Calculated properties

Within SevenNet-l3i5 (machine-learned potential), Fe3Ir2PdNi6 [Pmm2] is found to have a unit cell volume (Z = 1) of 146.3 Å³.
Within r2SCAN+rVV10, half-Heusler NbRuSb [F4̄3m] is found to have a unit cell volume of 232.1 Å³ and a number of formula units Z of 4.
Within DFT-HSE06, tetragonal YVIr₂Al [I4̄m2] is found to have a conventional cell volume (10 atoms) of 176.5 Å³.
Within MACE-MPA-0 (machine-learned potential), tetragonal WCo₂Cu [I4/mmm] is found to have a unit cell volume of 96.07 Å³ and a number of atoms in the cell of 8.